{"formula": "monoclinic Ca₂GeZn", "sg": "P2₁/m", "xc": "DFT (r2SCAN)", "LSPR quality factor −ε′/ε″ (λ = 633 nm)": 0.09, "total solar absorptance of an opaque surface [%]": 46, "T_vis of a 10 nm film [%]": 26, "width of the hyperbolic region [eV]": 0.00, "mean imaginary dielectric constant ε₂ due to interband transitions at wavelengths of 800 to 2500 nm": 21}